Simulation summary

r2SCAN with HSE06 band edges gives N_O in Pb(OH)I (Pnma) (μi fixed by the host's decomposition phases) a defect formation energy at mid-gap of 2.25 eV.